Q: What does r²SCAN give for RuAg2LiF8 (P2/m)?
A: The cell volume (12 atoms) is 173.5 Å³ and the volume per atom is 14.46 Å³.

Q: What does r²SCAN give for BaAl4 (I4/mmm)?
A: The cell volume is 235.8 Å³, the number of atoms in the cell is 10 and the volume per atom is 23.58 Å³.

Q: What does r²SCAN give for Y2SrSe4 (P2/m)?
A: The cell volume is 212.8 Å³ and the number of atoms in the cell is 7.

Q: What does PBEsol give for InYB2N4 (Cm)?
A: The cell volume (Z = 2) is 196.8 Å³.

Q: What does PBEsol give for PtIr2Ni2 (I4/mmm)?
A: The cell volume is 128.4 Å³ and the number of formula units Z is 2.

Task: estimate the PBE+D3(BJ) result for VHfS4 (P2/m).
Answer: cell volume (Z = 1) 113.2 Å³ and volume per atom 18.86 Å³

Task: estimate the r2SCAN+rVV10 result for Mo3S7Cl4 (P21/c).
Answer: cell volume 1322 Å³, number of formula units Z 4 and volume per atom 23.60 Å³

Q: What does r2SCAN-L give for Y6C2NO3 (C2/m)?
A: The cell volume (Z = 2) is 356.2 Å³ and the volume per atom is 14.84 Å³.